According to r2SCAN, CaCuAu₄ (#12) has a 3d-projected electron count per Cu site in the occupied bands of 9.8, a mean energy of the filled copper 3d states measured from the Fermi level of -2.55 eV, a 5d-projected electron count per Au site in the occupied bands of 9.8 and a mean energy of the filled gold 5d states measured from the Fermi level of -4.32 eV.

At the r2SCAN+U level, double perovskite bismuth nickel manganese oxide (#14) shows a 6s-projected electron count per Bi site in the occupied bands of 1.8, a band center ε_6s − E_VBM of occupied Bi states of -8.64 eV, a 6p-projected electron count per Bi site in the occupied bands of 1.3, a band center ε_6p − E_VBM of occupied Bi states of -4.29 eV, a 3d-projected electron count per Ni site in the occupied bands of 8.2 and a band center ε_3d − E_VBM of occupied Ni states of -3.43 eV.

At the r2SCAN level, Cu₂Zn (#65) shows a 3d-projected electron count per Cu site in the occupied bands of 9.8, a mean energy of the filled copper 3d states measured from the Fermi level of -3.25 eV, a 3d-projected electron count per Zn site in the occupied bands of 10 and a mean energy of the filled zinc 3d states measured from the Fermi level of -7.76 eV.

At the r2SCAN level, Sr₂PdIn₃ (#8) shows a 4d-projected electron count per Pd site in the occupied bands of 9.5, a mean energy of the filled palladium 4d states measured from the Fermi level of -2.76 eV, a 5s-projected electron count per In site in the occupied bands of 1.3, a mean energy of the filled indium 5s states measured from the Fermi level of -5.47 eV, a 5p-projected electron count per In site in the occupied bands of 2.5 and a mean energy of the filled indium 5p states measured from the Fermi level of -2.11 eV.

According to r2SCAN, Ra₂LaPaO₆ (#12) has a 5d-projected electron count per La site in the occupied bands of 1.3, a band center ε_5d − E_VBM of occupied La states of -2.20 eV, a 4f-projected electron count per La site in the occupied bands of 0.3, a band center ε_4f − E_VBM of occupied La states of -1.21 eV, a 6d-projected electron count per Pa site in the occupied bands of 1.8 and a band center ε_6d − E_VBM of occupied Pa states of -2.58 eV.

According to r2SCAN, elpasolite Rb₂KHoF₆ (#225) has a 2p-projected electron count per F site in the occupied bands of 5.7 and a band center ε_2p − E_VBM of occupied F states of -0.58 eV.

According to r2SCAN, Zr₅Ga₂Si (#140) has a 4d-projected electron count per Zr site in the occupied bands of 3.0, a mean energy of the filled zirconium 4d states measured from the Fermi level of -1.58 eV, a 4s-projected electron count per Ga site in the occupied bands of 1.1, a mean energy of the filled gallium 4s states measured from the Fermi level of -6.61 eV, a 4p-projected electron count per Ga site in the occupied bands of 2.4 and a mean energy of the filled gallium 4p states measured from the Fermi level of -2.17 eV.

According to r2SCAN+U, Al₂PuAmO₆ (#121) has a 6d-projected electron count per Am site in the occupied bands of 1.1, a mean energy of the filled americium 6d states measured from the Fermi level of -5.11 eV, a 5f-projected electron count per Am site in the occupied bands of 6.3, a mean energy of the filled americium 5f states measured from the Fermi level of -1.18 eV, a 2p-projected electron count per O site in the occupied bands of 5.0 and a mean energy of the filled oxygen 2p states measured from the Fermi level of -4.62 eV.

At the r2SCAN+rVV10 level, C14H9Fe2O7PS2 (P-1) shows a 3p-projected electron count per P site in the occupied bands of 1.8, a band center ε_3p − E_VBM of occupied P states of -5.23 eV, a 2p-projected electron count per O site in the occupied bands of 4.5, a band center ε_2p − E_VBM of occupied O states of -5.45 eV, a 3p-projected electron count per S site in the occupied bands of 4.2 and a band center ε_3p − E_VBM of occupied S states of -2.64 eV.

According to r2SCAN+U, TlNpNbO6 (P-31c) has a 6s-projected electron count per Tl site in the occupied bands of 1.9, a band center ε_6s − E_VBM of occupied Tl states of -2.37 eV, a 6p-projected electron count per Tl site in the occupied bands of 0.4, a band center ε_6p − E_VBM of occupied Tl states of -3.10 eV, a 6d-projected electron count per Np site in the occupied bands of 1.6 and a band center ε_6d − E_VBM of occupied Np states of -3.96 eV.

According to r2SCAN, Sc₂FeRh₉ (#123) has a 3d-projected electron count per Sc site in the occupied bands of 1.8, a mean energy of the filled scandium 3d states measured from the Fermi level of -2.51 eV, a 3d-projected electron count per Fe site in the occupied bands of 6.4, a mean energy of the filled iron 3d states measured from the Fermi level of -3.66 eV, a 4d-projected electron count per Rh site in the occupied bands of 8.3 and a mean energy of the filled rhodium 4d states measured from the Fermi level of -2.61 eV.

According to r2SCAN+U, La₂CuFeO₆ (#148) has a 3d-projected electron count per Fe site in the occupied bands of 5.6, a band center ε_3d − E_VBM of occupied Fe states of -5.85 eV, a 2p-projected electron count per O site in the occupied bands of 4.9 and a band center ε_2p − E_VBM of occupied O states of -2.85 eV.

According to r2SCAN, disodium tetrafluoroberyllate (#14) has a 2p-projected electron count per F site in the occupied bands of 5.7 and a band center ε_2p − E_VBM of occupied F states of -1.20 eV.

According to r2SCAN, Mg6GaSi2 (Immm) has a 4s-projected electron count per Ga site in the occupied bands of 1.7, a mean energy of the filled gallium 4s states measured from the Fermi level of -6.13 eV, a 4p-projected electron count per Ga site in the occupied bands of 3.4, a mean energy of the filled gallium 4p states measured from the Fermi level of -2.58 eV, a 3p-projected electron count per Si site in the occupied bands of 3.9 and a mean energy of the filled silicon 3p states measured from the Fermi level of -3.34 eV.

According to r2SCAN, PdAu2In2 (R-3m) has a 5p-projected electron count per In site in the occupied bands of 2.2 and a mean energy of the filled indium 5p states measured from the Fermi level of -4.23 eV.

According to r2SCAN, Mg₂Ni₇P₄ (#31) has a 3d-projected electron count per Ni site in the occupied bands of 8.9, a mean energy of the filled nickel 3d states measured from the Fermi level of -2.57 eV, a 3p-projected electron count per P site in the occupied bands of 4.1 and a mean energy of the filled phosphorus 3p states measured from the Fermi level of -5.35 eV.

According to r2SCAN+rVV10, C₁₅HF₁₁N₂O₂ (#36) has a 2p-projected electron count per N site in the occupied bands of 3.2, a band center ε_2p − E_VBM of occupied N states of -5.25 eV, a 2p-projected electron count per F site in the occupied bands of 5.2 and a band center ε_2p − E_VBM of occupied F states of -5.84 eV.

At the r2SCAN level, La₁₄YSc (#123) shows a 5d-projected electron count per La site in the occupied bands of 2.4, a mean energy of the filled lanthanum 5d states measured from the Fermi level of -0.89 eV, a 4f-projected electron count per La site in the occupied bands of 0.1, a mean energy of the filled lanthanum 4f states measured from the Fermi level of -0.55 eV, a 4d-projected electron count per Y site in the occupied bands of 1.8 and a mean energy of the filled yttrium 4d states measured from the Fermi level of -0.76 eV.

According to r2SCAN, CaLa₃Au₂ (#26) has a 5d-projected electron count per La site in the occupied bands of 2.4, a mean energy of the filled lanthanum 5d states measured from the Fermi level of -1.53 eV, a 4f-projected electron count per La site in the occupied bands of 0.1, a mean energy of the filled lanthanum 4f states measured from the Fermi level of -1.66 eV, a 5d-projected electron count per Au site in the occupied bands of 9.5 and a mean energy of the filled gold 5d states measured from the Fermi level of -4.91 eV.

According to r2SCAN+rVV10, Ba12Pd5Ag (C2/m) has a 5p-projected electron count per Ba site in the occupied bands of 6.0, a mean energy of the filled barium 5p states measured from the Fermi level of -14.38 eV, a 4d-projected electron count per Pd site in the occupied bands of 9.7, a mean energy of the filled palladium 4d states measured from the Fermi level of -3.04 eV, a 4d-projected electron count per Ag site in the occupied bands of 9.9 and a mean energy of the filled silver 4d states measured from the Fermi level of -5.38 eV.

At the r2SCAN level, Cu7Au4Ge (P-1) shows a 4p-projected electron count per Ge site in the occupied bands of 3.3 and a mean energy of the filled germanium 4p states measured from the Fermi level of -4.15 eV.

According to r2SCAN, LaAu₄In₂ (#139) has a 5d-projected electron count per La site in the occupied bands of 2.2, a mean energy of the filled lanthanum 5d states measured from the Fermi level of -3.07 eV, a 4f-projected electron count per La site in the occupied bands of 0.2, a mean energy of the filled lanthanum 4f states measured from the Fermi level of -2.56 eV, a 5d-projected electron count per Au site in the occupied bands of 9.6 and a mean energy of the filled gold 5d states measured from the Fermi level of -4.96 eV.

According to r2SCAN+U, MgFeTi₄O₁₀ (#38) has a 3d-projected electron count per Fe site in the occupied bands of 6.1, a band center ε_3d − E_VBM of occupied Fe states of -3.50 eV, a 3d-projected electron count per Ti site in the occupied bands of 1.9, a band center ε_3d − E_VBM of occupied Ti states of -4.94 eV, a 2p-projected electron count per O site in the occupied bands of 5.0 and a band center ε_2p − E_VBM of occupied O states of -4.18 eV.

According to r2SCAN, CaRhIrO6 (P-31c) has a 4d-projected electron count per Rh site in the occupied bands of 6.9, a band center ε_4d − E_VBM of occupied Rh states of -3.51 eV, a 5d-projected electron count per Ir site in the occupied bands of 6.2, a band center ε_5d − E_VBM of occupied Ir states of -4.76 eV, a 2p-projected electron count per O site in the occupied bands of 4.9 and a band center ε_2p − E_VBM of occupied O states of -3.74 eV.

At the r2SCAN level, Zr₂Ni₃As₃ (#62) shows a 4p-projected electron count per As site in the occupied bands of 3.8 and a mean energy of the filled arsenic 4p states measured from the Fermi level of -4.61 eV.

According to r2SCAN, NdAg₂Ge₂ (#139) has a 5d-projected electron count per Nd site in the occupied bands of 2.2, a mean energy of the filled neodymium 5d states measured from the Fermi level of -2.52 eV, a 4d-projected electron count per Ag site in the occupied bands of 9.8, a mean energy of the filled silver 4d states measured from the Fermi level of -5.43 eV, a 4s-projected electron count per Ge site in the occupied bands of 1.4 and a mean energy of the filled germanium 4s states measured from the Fermi level of -9.15 eV.

According to r2SCAN, Sc₄SnBiN₂ (#187) has a 6s-projected electron count per Bi site in the occupied bands of 1.7, a mean energy of the filled bismuth 6s states measured from the Fermi level of -11.95 eV, a 6p-projected electron count per Bi site in the occupied bands of 3.5, a mean energy of the filled bismuth 6p states measured from the Fermi level of -3.70 eV, a 2p-projected electron count per N site in the occupied bands of 4.2 and a mean energy of the filled nitrogen 2p states measured from the Fermi level of -4.39 eV.

At the r2SCAN+rVV10 level, Sr₂LaInSe₅ (#36) shows a 5d-projected electron count per La site in the occupied bands of 1.8, a 4f-projected electron count per La site in the occupied bands of 0.2, a band center ε_4f − E_VBM of occupied La states of -0.87 eV, a 5s-projected electron count per In site in the occupied bands of 1.0, a band center ε_5s − E_VBM of occupied In states of -5.81 eV and a 5p-projected electron count per In site in the occupied bands of 1.7.

At the r2SCAN+rVV10 level, Ba₃CaBi₆Se₁₃ (#11) shows a 5p-projected electron count per Ba site in the occupied bands of 6.0, a band center ε_5p − E_VBM of occupied Ba states of -12.63 eV, a 6s-projected electron count per Bi site in the occupied bands of 2.0, a band center ε_6s − E_VBM of occupied Bi states of -10.35 eV, a 6p-projected electron count per Bi site in the occupied bands of 2.3 and a 4p-projected electron count per Se site in the occupied bands of 4.8.

According to r2SCAN, Hg6Ge2O7 (C2/m) has a 5d-projected electron count per Hg site in the occupied bands of 9.9, a band center ε_5d − E_VBM of occupied Hg states of -5.44 eV, a 4s-projected electron count per Ge site in the occupied bands of 0.5, a band center ε_4s − E_VBM of occupied Ge states of -7.56 eV, a 4p-projected electron count per Ge site in the occupied bands of 1.0 and a band center ε_4p − E_VBM of occupied Ge states of -4.37 eV.

At the r2SCAN level, Y₃PN₅ (#140) shows a 4d-projected electron count per Y site in the occupied bands of 1.4, a mean energy of the filled yttrium 4d states measured from the Fermi level of -2.84 eV, a 3p-projected electron count per P site in the occupied bands of 1.1, a mean energy of the filled phosphorus 3p states measured from the Fermi level of -5.32 eV, a 2p-projected electron count per N site in the occupied bands of 4.2 and a mean energy of the filled nitrogen 2p states measured from the Fermi level of -2.64 eV.

According to r2SCAN, Zr₂Rh₂In₃ (#12) has a 4d-projected electron count per Zr site in the occupied bands of 2.9, a mean energy of the filled zirconium 4d states measured from the Fermi level of -2.18 eV, a 4d-projected electron count per Rh site in the occupied bands of 8.3, a mean energy of the filled rhodium 4d states measured from the Fermi level of -2.90 eV, a 5s-projected electron count per In site in the occupied bands of 1.1 and a mean energy of the filled indium 5s states measured from the Fermi level of -6.42 eV.